Simulation summary

* CdVPd2 in P4/mmm: DFT-PBEsol lowest optical phonon at the zone centre (negative if imaginary) 97.19 cm⁻¹
* AlGaInSb3 in P3m1, no. 156: DFT-PBEsol lowest optical phonon at the zone centre (negative if imaginary) 33.20 cm⁻¹, mean lattice thermal conductivity at 300 K 12.44 W/(m K), lattice thermal conductivity across the c axis at 300 K 13.31 W/(m K), lattice thermal conductivity along the c axis at 300 K 10.71 W/(m K), mean lattice thermal conductivity at 300 K with a single isotope of each element 12.57 W/(m K)
* RuRh2Pt in I-4m2: PET-OMat-S (machine-learned potential) lowest optical phonon at the zone centre (negative if imaginary) 148.5 cm⁻¹
* Cs2SnCd2Te4 in C2/m: DFT (r2SCAN) lowest optical phonon at the zone centre (negative if imaginary) 18.31 cm⁻¹, mean electronic relative permittivity 7.043, long-wavelength refractive index (mean over directions) 2.654